Calculated properties

- rubidium iron chloride (Rb3Fe2Cl9) (P-3m1): r²SCAN+U+rVV10 hull distance 0.0 meV per atom, volumetric mass density 3.21 g/cm³